Calculated properties

Y$_{2}$In$_{2}$Se$_{5}$S [Cm], uniaxial [001] strain of -1.5%; PET-OMat-S+D3(BJ) (machine-learned potential); lowest optical phonon at the zone centre (negative if imaginary) 30.11 cm⁻¹
VWS3Se [P3m1], using the TaWS3Se cell parameters; rVV10; lowest optical phonon at the zone centre (negative if imaginary) 20.37 cm⁻¹